| compound | symmetry | method | result |
|---|---|---|---|
| Ni5GaB | P4/mmm, No. 123 | r²SCAN | spontaneous magnetization 0.20 T; electron spin polarisation at εF -55 % |
| Cs2EuF6 | P-3m1 | r²SCAN | spontaneous magnetization 0.32 T |
| VCoRh | Cm, No. 8 | r²SCAN | spontaneous magnetization 0.19 T; electron spin polarisation at εF -38 % |
| Sc2MgCo2 | P4/m, No. 83 | r²SCAN | spontaneous magnetization 0.14 T; electron spin polarisation at εF 34 % |
| HfCrSi | P-62m, No. 189 | r²SCAN | spontaneous magnetization 0.46 T; electron spin polarisation at εF -6 % |
| Mg14MnZn | P-6m2 | r²SCAN | spontaneous magnetization 0.14 T; electron spin polarisation at εF -13 % |
| Cs3Pu2Cl8 | P-1, No. 2 | r2SCAN+U | spontaneous magnetization 0.25 T |
| CuZnPdF6 | C2/c, No. 15 | r2SCAN+U | spontaneous magnetization 0.11 T |
| CsPuBr2Cl6 | P-1 | r2SCAN+rVV10 | spontaneous magnetization 0.11 T |
| CrTiIrO6 | P42nm, No. 102 | r2SCAN+U | spontaneous magnetization 0.13 T |
| Na2CdUBr8 | P2/m | r2SCAN+U | spontaneous magnetization 0.060 T |
| CrRuO4 | Cmmm, No. 65 | r2SCAN+U | spontaneous magnetization 0.034 T; electron spin polarisation at εF 57 % |
| MnRh4Al3 | I4/mmm, No. 139 | r²SCAN | spontaneous magnetization 0.50 T; electron spin polarisation at εF 14 % |
| BaPuTi2O6 | P4/mmm, No. 123 | r2SCAN+U | spontaneous magnetization 0.56 T; electron spin polarisation at εF 100 % |
| TiCrMn2 | P4/mmm | r²SCAN | spontaneous magnetization 0.36 T; electron spin polarisation at εF -9 % |
| V2MoCr3 | Cmmm, No. 65 | r²SCAN | spontaneous magnetization 0.19 T; electron spin polarisation at εF -57 % |
| Y2PdSi2 | C2/m, No. 12 | r²SCAN | spontaneous magnetization 0.072 T; electron spin polarisation at εF 22 % |
| KNa2MnBr6 | P1, No. 1 | r2SCAN+U+rVV10 | spontaneous magnetization 0.16 T |
| Sr2PtBi2 | C2/m, No. 12 | r2SCAN+rVV10 | spontaneous magnetization 0.022 T; electron spin polarisation at εF 26 % |
| Fe5CoGa2 | Pbam, No. 55 | r²SCAN | spontaneous magnetization 1.72 T; electron spin polarisation at εF 1 % |
| CsCo2PdCl8 | R-3, No. 148 | r2SCAN+U+rVV10 | spontaneous magnetization 0.19 T |
| LiBaVF6 | C2 | r2SCAN+U | spontaneous magnetization 0.17 T |
| AcAl2AmO6 | P42/ncm, No. 138 | r²SCAN | spontaneous magnetization 0.63 T |
| Na2EuSiO4 | I-42m, No. 121 | r²SCAN | spontaneous magnetization 0.79 T |